First-principles data

We ran BEEF-vdW on KTaO3 (Pm-3m) and found that its longitudinal elastic wave velocity is 7.13 km s⁻¹, its shear-wave speed is 4.24 km s⁻¹ and its characteristic Debye temperature Θ is 590 K. Experimentally, it has a Debye temperature of 311 K (single crystal).
When amorphous Si51Ca39B10 oxynitride with 18% N is calculated with r2SCAN+rVV10 (remark: a learned potential made the glass), the longitudinal acoustic velocity is 6.06 km s⁻¹ and the shear wave speed is 3.29 km s⁻¹.